Pt7CoSi2 in I4/mmm by DFT-LDA -> E_f -0.43 eV/atom